First-principles data

crystal, space group, theory, result
BaCuInSn, R3m, GGA-PBEsol, unit cell volume (hexagonal axes) 333.1 Å³; number of formula units Z 3; volume per atom 27.76 Å³
Zn4SnPbGe2As8, C2, PBEsol+D3, unit cell volume (32 atoms) 759.9 Å³
HfSnS2Te2, P3m1, HSE06+D3(BJ), unit cell volume (6 atoms) 148.8 Å³
Ni-Be-Zn compound Ni5Be4Zn, R-3m, r²SCAN, unit cell volume (hexagonal axes) 280.2 Å³; number of atoms in the cell 30
palladium cadmium hydride PdCdH, P4/mmm, r²SCAN, unit cell volume 38.55 Å³; number of formula units Z 1
La2ZnAl, Pmm2, r²SCAN, unit cell volume 104.5 Å³; number of atoms in the cell 4; volume per atom 26.13 Å³
chromium manganese boride Cr12Mn11B6, Fm-3m, GGA-PBE, unit cell volume 1196 Å³; number of formula units Z 4; volume per atom 10.31 Å³
In3Al2N3Sb2, Imm2, PET-OMat-S (machine-learned potential), unit cell volume 403.9 Å³; number of atoms in the cell 20
Sr3OsO6, P21/c, r²SCAN, unit cell volume 293.2 Å³; number of atoms in the cell 20
B5P3As2, C2, GFN1-xTB (tight binding), unit cell volume (20 atoms) 247.9 Å³
Na-Ir-In compound NaIrIn3, Cmmm, r²SCAN, unit cell volume (Z = 4) 449.2 Å³
manganese iron germanide MnFeGe, Pnma, r²SCAN, unit cell volume (Z = 4) 159.7 Å³
cesium iron protactinium oxide CsFePaO5, C2/c, r²SCAN+U, unit cell volume (32 atoms) 569.3 Å³
Ga2AlN2P, I-4m2, GGA-PBE, unit cell volume (Z = 2) 166.9 Å³
CdIn4P4Se, R3m, HSE, "unit cell volume (hexagonal axes, Z = 3) 788.6 Å³; volume per atom 26.29 Å³"
YAl3N4, P3m1, SevenNet-0 (machine-learned potential), unit cell volume (Z = 2) 198.9 Å³
Ca-Ni-Ga compound Ca2NiGa, R3m, r²SCAN+rVV10, "unit cell volume (hexagonal axes, Z = 3) 322.1 Å³; volume per atom 26.84 Å³"
Ti3MoWAl, I4/mmm, r²SCAN, unit cell volume (Z = 4) 385.1 Å³
GeTiO3, R-3, MACE-MPA-0 (machine-learned potential), unit cell volume (hexagonal axes) 440.0 Å³; number of formula units Z 6; volume per atom 14.67 Å³
ordered In0.5Al0.5Te, I-42d, HSE06+D3, unit cell volume (16 atoms) 518.1 Å³; volume per atom 32.38 Å³
Ba4MgZn, P4/mmm, SevenNet-0 (machine-learned potential), unit cell volume 275.4 Å³; number of formula units Z 1
niobium platinum selenide Nb2PtSe7, C2/m, r²SCAN+rVV10, unit cell volume (40 atoms) 889.2 Å³
lutetium monosilicide, Cmcm, B3LYP, unit cell volume (8 atoms) 165.0 Å³
titania, P6_222, PET-MAD-S 1.6+D3(BJ) (machine-learned potential), unit cell volume 176.5 Å³; number of formula units Z 3